DFT results

Within r2SCAN+U, CsCoF4 (cesium cobalt fluoride) in P4/mbm is found to have a crystal density of 4.58 g cm⁻³ and an energy above the lowest-energy combination of other phases of 6 meV per atom.